Computed values

At the r²SCAN+U level, triclinic Ba2CuMgSb2F14 (P-1) shows a Cu-projected spin moment magnitude from a calculation with spin-orbit coupling of 0.79 μ_B and a net spin moment μ_S from a spin-orbit calculation of 1.00 μB per formula unit.